DFT results

Task: estimate the HSE06+SOC result for negative charge carriers (e⁻) in Mg2HgZn2Se5 (magnesium mercury zinc selenide) [I-4m2].
Answer: Seebeck coefficient S at T = 900 K and doping concentration 1e+18 cm⁻³ -405 μV/K, Seebeck coefficient S at T = 900 K and doping concentration 1e+19 cm⁻³ -215 μV/K and Seebeck coefficient S at T = 900 K and doping concentration 1e+20 cm⁻³ -71 μV/K

Task: estimate the r²SCAN+SOC result for negative charge carriers (e⁻) in tetragonal LiInO2.
Answer: Seebeck coefficient S at T = 900 K and doping concentration 1e+18 cm⁻³ -486 μV/K, Seebeck coefficient S at T = 900 K and doping concentration 1e+19 cm⁻³ -290 μV/K and Seebeck coefficient S at T = 900 K and doping concentration 1e+20 cm⁻³ -120 μV/K

Q: What does r²SCAN+SOC give for holes in Ba2(C3O3N3)(OCN) [P-1] (remark: The holes are so heavy that they may hop rather than move in bands, which the calculation assumes)?
A: The Seebeck coefficient S at T = 900 K and doping concentration 1e+18 cm⁻³ is 835 μV/K, the Seebeck coefficient S at T = 900 K and doping concentration 1e+19 cm⁻³ is 637 μV/K, the Seebeck coefficient S at T = 900 K and doping concentration 1e+20 cm⁻³ is 439 μV/K and the Seebeck coefficient S at T = 900 K and doping concentration 1e+21 cm⁻³ is 241 μV/K.

Q: What does HSE06+SOC give for holes in Na3TaF8 [C2/c] (remark: The holes are so heavy that they may hop rather than move in bands, which the calculation assumes)?
A: The Seebeck coefficient S at T = 900 K and doping concentration 1e+18 cm⁻³ is 854 μV/K, the Seebeck coefficient S at T = 900 K and doping concentration 1e+19 cm⁻³ is 656 μV/K, the Seebeck coefficient S at T = 900 K and doping concentration 1e+20 cm⁻³ is 457 μV/K and the Seebeck coefficient S at T = 900 K and doping concentration 1e+21 cm⁻³ is 257 μV/K.

Q: What does r²SCAN+SOC give for negative charge carriers (e⁻) in wadeite-type K2Si4O9?
A: The Seebeck coefficient S at T = 900 K and doping concentration 1e+18 cm⁻³ is -538 μV/K, the Seebeck coefficient S at T = 900 K and doping concentration 1e+19 cm⁻³ is -342 μV/K and the Seebeck coefficient S at T = 900 K and doping concentration 1e+20 cm⁻³ is -160 μV/K.

Task: estimate the HSE06+SOC result for negative charge carriers (e⁻) in La1 N1 O4 [Pcca] (remark: The electrons are so heavy that they may hop rather than move in bands, which the calculation assumes).
Answer: Seebeck coefficient S at T = 900 K and doping concentration 1e+18 cm⁻³ -844 μV/K, Seebeck coefficient S at T = 900 K and doping concentration 1e+19 cm⁻³ -645 μV/K, Seebeck coefficient S at T = 900 K and doping concentration 1e+20 cm⁻³ -446 μV/K and Seebeck coefficient S at T = 900 K and doping concentration 1e+21 cm⁻³ -247 μV/K

Task: estimate the r²SCAN+SOC result for holes in K3SbS4 [Cmc21].
Answer: Seebeck coefficient S at T = 900 K and doping concentration 1e+18 cm⁻³ 780 μV/K, Seebeck coefficient S at T = 900 K and doping concentration 1e+19 cm⁻³ 582 μV/K, Seebeck coefficient S at T = 900 K and doping concentration 1e+20 cm⁻³ 384 μV/K and Seebeck coefficient S at T = 900 K and doping concentration 1e+21 cm⁻³ 190 μV/K

Q: What does HSE06+SOC give for hole transport in scheelite-type SrCrO4?
A: The Seebeck coefficient S at T = 900 K and doping concentration 1e+18 cm⁻³ is 858 μV/K, the Seebeck coefficient S at T = 900 K and doping concentration 1e+19 cm⁻³ is 659 μV/K, the Seebeck coefficient S at T = 900 K and doping concentration 1e+20 cm⁻³ is 461 μV/K and the Seebeck coefficient S at T = 900 K and doping concentration 1e+21 cm⁻³ is 265 μV/K.

Q: What does r²SCAN+SOC give for hole transport in WO3 (tungsten oxide) [Pnma] (remark: The undoped crystal's own electrons and holes change the coefficient by 10 μV/K or more up to 10¹⁹ per cm³ at 900 K, and the second set's often at heavier doping and lower temperature too. Those values hang on the gap, and on giving electrons and holes the same relaxation time. r2SCAN usually makes a gap too narrow. HSE06 gives these bands a gap of 1.95 eV)?
A: The Seebeck coefficient S at T = 900 K and doping concentration 1e+18 cm⁻³ is 161 μV/K, the Seebeck coefficient S at T = 900 K and doping concentration 1e+19 cm⁻³ is 688 μV/K, the Seebeck coefficient S at T = 900 K and doping concentration 1e+20 cm⁻³ is 504 μV/K and the Seebeck coefficient S at T = 900 K and doping concentration 1e+21 cm⁻³ is 306 μV/K.

Q: What does HSE06+SOC give for negative charge carriers (e⁻) in Al2 Si1 Te1 [I-42d]?
A: The Seebeck coefficient S at T = 900 K and doping concentration 1e+18 cm⁻³ is -637 μV/K, the Seebeck coefficient S at T = 900 K and doping concentration 1e+19 cm⁻³ is -440 μV/K, the Seebeck coefficient S at T = 900 K and doping concentration 1e+20 cm⁻³ is -248 μV/K and the Seebeck coefficient S at T = 900 K and doping concentration 1e+21 cm⁻³ is -99 μV/K.

Task: estimate the r²SCAN+SOC result for hole transport in Ag2 Ge1 Hg1 S1 Se3 [Cm] (remark: The undoped crystal's own electrons and holes change the coefficient by 10 μV/K or more up to 10¹⁹ per cm³ at 600 K and up to 10²⁰ at 900 K, and the second set's often at heavier doping and lower temperature too. Those values, of which some even have their sign reversed, hang on the gap, and on giving electrons and holes the same relaxation time. r2SCAN usually makes a gap too narrow. HSE06 gives these bands a gap of 0.82 eV).
Answer: Seebeck coefficient S at T = 900 K and doping concentration 1e+18 cm⁻³ -123 μV/K, Seebeck coefficient S at T = 900 K and doping concentration 1e+19 cm⁻³ 56 μV/K, Seebeck coefficient S at T = 900 K and doping concentration 1e+20 cm⁻³ 317 μV/K and Seebeck coefficient S at T = 900 K and doping concentration 1e+21 cm⁻³ 162 μV/K

Q: What does HSE06+SOC give for hole transport in La1 O4 Sb1 [P2_1/c]?
A: The Seebeck coefficient S at T = 900 K and doping concentration 1e+18 cm⁻³ is 819 μV/K, the Seebeck coefficient S at T = 900 K and doping concentration 1e+19 cm⁻³ is 621 μV/K, the Seebeck coefficient S at T = 900 K and doping concentration 1e+20 cm⁻³ is 423 μV/K and the Seebeck coefficient S at T = 900 K and doping concentration 1e+21 cm⁻³ is 230 μV/K.

Task: estimate the r²SCAN+SOC result for negative charge carriers (e⁻) in ZnC4N2H4I2 [P2_1/m].
Answer: Seebeck coefficient S at T = 900 K and doping concentration 1e+18 cm⁻³ -756 μV/K, Seebeck coefficient S at T = 900 K and doping concentration 1e+19 cm⁻³ -558 μV/K, Seebeck coefficient S at T = 900 K and doping concentration 1e+20 cm⁻³ -359 μV/K and Seebeck coefficient S at T = 900 K and doping concentration 1e+21 cm⁻³ -156 μV/K

Q: What does HSE06+SOC give for negative charge carriers (e⁻) in In2Te5(I) [Cc]?
A: The Seebeck coefficient S at T = 900 K and doping concentration 1e+18 cm⁻³ is -582 μV/K, the Seebeck coefficient S at T = 900 K and doping concentration 1e+19 cm⁻³ is -388 μV/K, the Seebeck coefficient S at T = 900 K and doping concentration 1e+20 cm⁻³ is -202 μV/K and the Seebeck coefficient S at T = 900 K and doping concentration 1e+21 cm⁻³ is -75 μV/K.

Q: What does r²SCAN+SOC give for negative charge carriers (e⁻) in monoclinic LiVO3 (remark: The electrons are so heavy that they may hop rather than move in bands, which the calculation assumes)?
A: The Seebeck coefficient S at T = 900 K and doping concentration 1e+18 cm⁻³ is -858 μV/K, the Seebeck coefficient S at T = 900 K and doping concentration 1e+19 cm⁻³ is -660 μV/K, the Seebeck coefficient S at T = 900 K and doping concentration 1e+20 cm⁻³ is -462 μV/K and the Seebeck coefficient S at T = 900 K and doping concentration 1e+21 cm⁻³ is -266 μV/K.

Q: What does HSE06+SOC give for hole transport in C4H12F2Ga2N2O8P2 [P-1] (remark: The holes are so heavy that they may hop rather than move in bands, which the calculation assumes)?
A: The Seebeck coefficient S at T = 900 K and doping concentration 1e+18 cm⁻³ is 840 μV/K, the Seebeck coefficient S at T = 900 K and doping concentration 1e+19 cm⁻³ is 642 μV/K, the Seebeck coefficient S at T = 900 K and doping concentration 1e+20 cm⁻³ is 443 μV/K and the Seebeck coefficient S at T = 900 K and doping concentration 1e+21 cm⁻³ is 243 μV/K.

Q: What does r²SCAN+SOC give for negative charge carriers (e⁻) in Ca2InN (calcium indium nitride) [Cmcm] (remark: The undoped crystal's own electrons and holes change the coefficient by 10 μV/K or more up to 10²¹ per cm³ at 300 K, up to 10²¹ at 600 K and up to 10²¹ at 900 K, and the second set's often at heavier doping and lower temperature too. Those values, of which some even have their sign reversed, hang on the overlap, and on giving electrons and holes the same relaxation time. r2SCAN can close a real gap. HSE06 gives these bands no gap)?
A: The Seebeck coefficient S at T = 900 K and doping concentration 1e+18 cm⁻³ is 10 μV/K, the Seebeck coefficient S at T = 900 K and doping concentration 1e+19 cm⁻³ is 10 μV/K, the Seebeck coefficient S at T = 900 K and doping concentration 1e+20 cm⁻³ is 10 μV/K and the Seebeck coefficient S at T = 900 K and doping concentration 1e+21 cm⁻³ is 2 μV/K.

Task: estimate the r²SCAN+SOC result for negative charge carriers (e⁻) in As3 O9 Y1 [Cc].
Answer: Seebeck coefficient S at T = 900 K and doping concentration 1e+18 cm⁻³ -578 μV/K, Seebeck coefficient S at T = 900 K and doping concentration 1e+19 cm⁻³ -381 μV/K and Seebeck coefficient S at T = 900 K and doping concentration 1e+20 cm⁻³ -193 μV/K

Q: What does r²SCAN+SOC give for hole transport in O5 Pb2 Se1 [C2/m]?
A: The Seebeck coefficient S at T = 900 K and doping concentration 1e+18 cm⁻³ is 786 μV/K, the Seebeck coefficient S at T = 900 K and doping concentration 1e+19 cm⁻³ is 588 μV/K, the Seebeck coefficient S at T = 900 K and doping concentration 1e+20 cm⁻³ is 390 μV/K and the Seebeck coefficient S at T = 900 K and doping concentration 1e+21 cm⁻³ is 200 μV/K.

Task: estimate the r²SCAN+SOC result for electrons in K2Al2O3F2 [C2/m].
Answer: Seebeck coefficient S at T = 900 K and doping concentration 1e+18 cm⁻³ -548 μV/K, Seebeck coefficient S at T = 900 K and doping concentration 1e+19 cm⁻³ -351 μV/K and Seebeck coefficient S at T = 900 K and doping concentration 1e+20 cm⁻³ -167 μV/K

Q: What does HSE06+SOC give for hole transport in Al2O3 (aluminum oxide) [Pbcn]?
A: The Seebeck coefficient S at T = 900 K and doping concentration 1e+18 cm⁻³ is 869 μV/K, the Seebeck coefficient S at T = 900 K and doping concentration 1e+19 cm⁻³ is 671 μV/K, the Seebeck coefficient S at T = 900 K and doping concentration 1e+20 cm⁻³ is 474 μV/K and the Seebeck coefficient S at T = 900 K and doping concentration 1e+21 cm⁻³ is 284 μV/K.

Q: What does r²SCAN+SOC give for negative charge carriers (e⁻) in rock-salt LaAs (remark: The undoped crystal's own electrons and holes change the coefficient by 10 μV/K or more up to 10¹⁹ per cm³ at 300 K, up to 10²⁰ at 600 K and up to 10²⁰ at 900 K, and the second set's often at heavier doping and lower temperature too. Those values hang on the overlap, and on giving electrons and holes the same relaxation time. r2SCAN can close a real gap. HSE06 gives these bands no gap)?
A: The Seebeck coefficient S at T = 900 K and doping concentration 1e+18 cm⁻³ is -44 μV/K, the Seebeck coefficient S at T = 900 K and doping concentration 1e+19 cm⁻³ is -53 μV/K, the Seebeck coefficient S at T = 900 K and doping concentration 1e+20 cm⁻³ is -106 μV/K and the Seebeck coefficient S at T = 900 K and doping concentration 1e+21 cm⁻³ is -66 μV/K.

Q: What does HSE06+SOC give for hole transport in ScNbIr2Sb2 (scandium niobium iridium antimonide) [Pmn2_1]?
A: The Seebeck coefficient S at T = 900 K and doping concentration 1e+18 cm⁻³ is 496 μV/K, the Seebeck coefficient S at T = 900 K and doping concentration 1e+19 cm⁻³ is 417 μV/K, the Seebeck coefficient S at T = 900 K and doping concentration 1e+20 cm⁻³ is 225 μV/K and the Seebeck coefficient S at T = 900 K and doping concentration 1e+21 cm⁻³ is 83 μV/K.

Task: estimate the r²SCAN+SOC result for hole transport in HgCd2S3 (mercury cadmium sulfide) [Cmc2_1] (remark: The undoped crystal's own electrons and holes change the coefficient by 10 μV/K or more up to 10¹⁸ per cm³ at 900 K, and the second set's often at heavier doping and lower temperature too. Those values hang on the gap, and on giving electrons and holes the same relaxation time. r2SCAN usually makes a gap too narrow. HSE06 gives these bands a gap of 1.60 eV).
Answer: Seebeck coefficient S at T = 900 K and doping concentration 1e+18 cm⁻³ 680 μV/K, Seebeck coefficient S at T = 900 K and doping concentration 1e+19 cm⁻³ 528 μV/K, Seebeck coefficient S at T = 900 K and doping concentration 1e+20 cm⁻³ 332 μV/K and Seebeck coefficient S at T = 900 K and doping concentration 1e+21 cm⁻³ 151 μV/K